formula	symmetry	functional	remark	result
amorphous Ge39As22Te39	-	r²SCAN+rVV10	a learned potential made the glass; this method failed its lab check; its conductivities tend to be low	kAF (T = 100 K) 0.148 W m-1 K-1; kAF (T = 150 K) 0.156 W m-1 K-1; kAF (T = 200 K) 0.159 W m-1 K-1; kAF (T = 250 K) 0.160 W m-1 K-1; kAF (T = 400 K) 0.162 W m-1 K-1; kAF (T = 500 K) 0.163 W m-1 K-1
BaGeB2Se6	P1, #1	DFT (r2SCAN)	-	average Bader volume per Ba atom 28.3 Å³; average Bader volume per Ge atom 15.9 Å³; average Bader volume per B atom 7.0 Å³; average Bader volume per Se atom 29.2 Å³
K4PaU3O12	Im-3m, #229	r²SCAN+U	-	calculated band gap in the presence of spin-orbit coupling 2.07 eV
SrCaAuBi	F-43m	rSCAN	-	cell volume per atom 30 Å^3/atom
Ag2Mg(SeO3)2	C2/m, #12	DFT (r2SCAN)	-	electric field gradient Vzz at Se -32.9 ×10²¹ V/m²; EFG asymmetry parameter η at the Se site 0.09
La2GaTe	P4/mmm, #123	r²SCAN+rVV10	-	cell volume per atom 32 Å^3/atom
RbMnPuSe3	P21/m, #11	hybrid DFT (HSE06)	-	calculated E_gap 2.1 eV
CsAgHfS3	P21/m, #11	r²SCAN+rVV10	-	CBM effective mass 0.84 m₀
Mg21O20	Pmmm, #47	DFT (r2SCAN)	-	energy relative to competing phases 124 meV per atom; Fermi-level density of states 0.05 per eV per atom
Mg2Hf2PdCdB6	P3m1	DFT (r2SCAN)	-	electrical resistivity at 300 K 19 uOhm cm
Sc6PdSn2	P-62m, #189	DFT (r2SCAN)	-	Curie point Tc 375 K; mean-field critical temperature 486 K; Weiss constant θ 484 K; width of the magnon spectrum 562 meV
Nb14MoPt	P4/mmm, #123	DFT (r2SCAN)	-	bare conduction-electron plasma energy Ep 6.48 eV; lowest unscreened intraband plasma energy over electric-field directions 6.37 eV; first (lowest) plasmon energy 11.31 eV; negative of the ratio of the real to the imaginary part of the permittivity at 633 nm 0.36; total solar absorptance of an opaque surface 31 %; daylight transmission at 10 nm thickness 17 %